Calculated properties

Calculations on NaBa3NbO6 (space group R-3c, #167) with r2SCAN yield a rms displacement along one axis at 298 K (Na) of 0.109 Å, a rms displacement along one axis at 298 K (Ba) of 0.085 Å, a rms displacement along one axis at 298 K (Nb) of 0.067 Å and a rms displacement along one axis at 298 K (O) of 0.096 Å.

With r2SCAN, we obtain for Ca2PtZn3Ge4 (space group P-4m2) a mean Bader charge (Ca) of 1.42 e, a mean Bader charge (Pt) of -1.10 e, a mean Bader charge (Zn) of 0.04 e and a mean Bader charge (Ge) of -0.47 e.

Calculations on cubic GaAs(110) grown on cubic Li2S(110) with r²SCAN+rVV10 yield a work of separation of 1.12 J/m², a shortest distance across of 2.46 Å and an interface dipole of 1.35 eV.

With r2SCAN, we obtain for LaScPd4 (space group Cmcm, #63) a field gradient Vzz (La) of -12.7 ×10²¹ V/m², a field gradient's asymmetry (La) of 0.40, a quadrupole coupling size (La) of 63.3 MHz, a highest NQR line (La) of 13.3 MHz, a field gradient Vzz (Sc) of -0.57 ×10²¹ V/m² and a field gradient's asymmetry (Sc) of 0.97.

Calculations on cesium indium diphosphate (space group P21/c, #14) (at 300 K) with r2SCAN yield a lattice thermal conductivity within one 100 nm grain (c) of 0.83 W/(m K).

Calculations on defect chalcopyrite zinc selenogallate (space group I-4, #82) with vdW-DF3-opt2 yield a computed band gap of 1.3 eV. Experiment gives it a band gap of 2.2 eV (defect chalcopyrite, 298 K, approximate).

With r²SCAN+rVV10, we obtain for ZrSeS2 (space group P21/m, #11) an elastic constant (C11) of 91.1 GPa, an elastic constant (C12) of 23.2 GPa, an elastic constant (C13) of 13.5 GPa, an elastic constant (C22) of 143 GPa, an elastic constant (C23) of 18.4 GPa and an elastic constant (C33) of 48.2 GPa.

With r²SCAN+rVV10, we obtain for CsAuBr2 (space group R-3m, #166) an energy above hull of 195 meV/atom, a cohesive energy of 2.85 eV/atom, a density of 3.75 g/cm³ and a formation energy with spin-orbit coupling of -0.942 eV/atom.

Calculations on AgCr2BiF8 (space group I422) with HSE06 yield a volume of 14 Å³ per atom.

Calculations on MgHg2Zn3Te6 (space group Pmm2, #25) (at 2 GPa) with PBEsol yield a volume of 30 Å³ per atom.

With HSE06, we obtain for rorisite (calcium chlorofluoride) (space group P4/nmm, #129) a computed least direct gap of 7.29 eV.

With r2SCAN, we obtain for Ag3GeP7 (space group P21/m, #11) a vibrational free energy (50 K) of 43 meV/atom, a vibrational free energy (100 K) of 40 meV/atom, a vibrational free energy (200 K) of 24 meV/atom, a vibrational free energy (298 K) of -1 meV/atom, a vibrational free energy (600 K) of -119 meV/atom and a vibrational free energy (1000 K) of -334 meV/atom.

With r2SCAN, we obtain for K2Nd2IrO7 (space group R-3c, #167) a nearest neighbours (Ir–O) of 1.93 Å, a nearest neighbours (Nd–O) of 2.25 Å and a nearest neighbours (K–O) of 2.67 Å.

With PBEsol+DMFT, we obtain for TaMnPt2 (space group Fmmm, #69) a largest lasting moment of a d shell in the paramagnet of 3.082 μB and a largest instantaneous moment of a d shell of 3.339 μB.

With TPSS, we obtain for a W_Sc center in NiAs-type scandium monotelluride (space group P63/mmc, #194) (25% W) a density of states within about 0.4 eV of the Fermi level of 0.798 states/eV per atom.

Calculations on Li2YBiTe4 (space group P2/m) with B3PW91 yield a computed smallest direct gap of 2.430 eV.

With r2SCAN, we obtain for ScNi5Al4 (space group P4/mmm) a resistivity times mean free path along worst axis of 12.4 ×10⁻¹⁶ Ω m².

Calculations on Hf4AuSi4 (space group C2/m, #12) with r2SCAN (remark: metallic, and in good metals electrons carry most of the heat) yield a bulk over shear modulus of 1.74, a longitudinal sound speed of 5.08 km/s, a transverse sound speed of 2.90 km/s, a mean sound speed of 3.22 km/s, a Debye temperature of 373 K and a minimum lattice thermal conductivity of 0.92 W/(m K).

Calculations on wurtzstannite Cu2HgGeS4 (at 300 K) with r2SCAN yield a lattice thermal conductivity of 1.7 W/(m K), an isotopically pure lattice thermal conductivity of 1.7 W/(m K), a lattice thermal conductivity in 100 nm grains of 0.92 W/(m K), a lattice thermal diffusivity of 0.89 mm²/s, an isochoric heat capacity of 1.90 MJ/(m³ K) and a heat capacity weighted anharmonic linewidth percent of frequency of 3.3.

Calculations on the 189Os Mössbauer parameters of TiRuOsGe (space group F-43m, #216) with r2SCAN yield an isomer shift against a source of ¹⁸⁹Ir (Os) of 0.60 mm/s and a quadrupole coupling (Os) of 0.00 mm/s.

With r2SCAN, we obtain for Ti7O6N3 (space group P-31m, #162) (remark: the magnetic order is undecided) a largest atomic moment of 0.25 μB, a magnetisation of 0.05 T, a size of the spin polarisation at Fermi level of 34 % and a lead of parallel spins over the best other order of 1 meV per magnetic atom.

With r2SCAN, we obtain for Zr4TiBi (space group C2/c, #15) a colour CIELAB (L*) of 79, a colour CIELAB (a*) of 0.00, a colour CIELAB (b*) of 4 and a colour CIELAB (C*) of 4.

Calculations on CuFeV4O12 (space group C2, #5) with r²SCAN+U and HSE06 yield a largest longitudinal e of 0.23 C/m², a largest longitudinal d of 4.4 pC/N, a largest shear d of 5.8 pC/N, a size of hydrostatic d of 0.8 pC/N, a largest longitudinal g of 44.3 mV m/N and a largest thickness coupling k2 of 0.6 %.

Calculations on Sc3Ni3Ga (space group Cmcm, #63) with r2SCAN yield a unscreened plasma energy of free electrons of 3.22 eV, a least unscreened plasma energy over polarisations of 2.19 eV, a lowest plasmon of 14.04 eV, a plasmonic quality −ε1/ε2 at 633 nm of 0.06, a sunlight absorbed by an opaque piece of 41 % and a daylight through a 10 nm film of 27 %.

Calculations on a Sb_Ge center in Ga2GeS (space group I-42d, #122) with a hydrogen-like model (on r²SCAN's band mass) (remark: a hydrogen-like estimate) yield a defect's donor level by HSE06, below the conduction-band bottom of 0.01 eV and a defect's deepest level by HSE06, from the nearer band edge of 0.01 eV.

Calculations on the Co3Pd2Ni3(11-20) surface (space group R3m, #160) (5.1 Å film) with r²SCAN+rVV10 yield a magnetic moment of 1.1 μB per atom.

With optB88-vdW, we obtain for the (010) surface of SnPtO4 (space group Cmmm) (6.6 Å film) a computed band gap of 0.0 eV.

With BEEF-vdW, we obtain for Ag4Al (space group R-3m, #166) a formation energy of 0.0 eV per atom.

With r2SCAN, we obtain for Ca2MgZn4Al3 (space group P-4m2, #115) a plasma frequency of 5.79 eV, a rms Fermi velocity of 7.92 ×10⁵ m/s, a resistivity times mean free path of 12.0 ×10⁻¹⁶ Ω m², a lowest plasma frequency of 5.65 eV, a highest plasma frequency of 5.86 eV and a resistivity times mean free path along best axis of 11.3 ×10⁻¹⁶ Ω m².

Calculations on Ca2Ag3Zn4 (space group Fmmm, #69) with r2SCAN yield a volume of 20 Å³ per atom.

Calculations on Sc8C2N2Se3S (space group C2/m, #12) with BEEF-vdW yield a density of states within about 0.4 eV of the Fermi level of 0.298 states/eV per atom.

With HSEsol, we obtain for ZrPtCoZn (space group I-4m2, #119) a lowest optical phonon at the zone centre (negative if imaginary) of 140.9 cm⁻¹.